DFT results

Calculations on orthorhombic MgCd4SSe4 (Imm2, no. 44) with PBEsol yield a volume of the unit cell (20 atoms) of 539.2 Å³ and a volume per atom of 26.96 Å³.
With r2SCAN, we obtain for rhombohedral MgCdZn3O5 (R3m, no. 160) a conventional cell volume (hexagonal axes) of 378.1 Å³ and a number of atoms in the cell of 30.